Computed values

Compound & Symmetry & System & Method & mh* in the lightest direction (HSE06) [m_0] & HSE06-calculated hole mass mh along the highest-mass direction [m_0] & Assured DOS mass md* for holes from HSE06 [m_0] & HSE06 hole complexity factor & Assured p-type complexity factor at the HSE06 level & Smallest HSE06 direct gap between the top two valence bands near the band edge [eV] \\
\hline
CuInSnS4 & Imma & carriers: holes & HSE06 hybrid DFT & 0.76 & 1.23 & 1.97 & 7.5 & 2.8 & 0.01 \\